1. Cu2MnTiO6 (space group P2/m): r2SCAN+U cell volume V 408.8 Å³, number of atoms in the cell 40
2. cubic MgSn3C (space group Pm-3m, no. 221): MS-PBEl cell volume V 109.3 Å³, number of atoms in the cell 5, volume per atom 21.86 Å³
3. tetragonal Rh2VSn (space group I4/mmm, no. 139): r²SCAN cell volume V 121.8 Å³, number of atoms in the cell 8
4. trigonal AlBN2 (space group P3m1, no. 156): WC cell volume V 32.90 Å³, number of atoms in the cell 4
5. rhombohedral Y3N2 (space group R-3m, no. 166): HSE cell volume V (hexagonal axes, Z = 3) 275.4 Å³, volume per atom 18.36 Å³
6. GaAl3P3As (space group Pm): DFT-LDA cell volume V (8 atoms) 164.8 Å³, volume per atom 20.60 Å³
7. hexagonal CsBa2PI2 (space group P-6m2, no. 187): MACE-MPA-0 (machine-learned potential) cell volume V 267.9 Å³, number of atoms in the cell 6
8. monoclinic Mg2Zn4S3Te3 (space group Cm, no. 8): GGA-PBEsol cell volume V (24 atoms) 593.7 Å³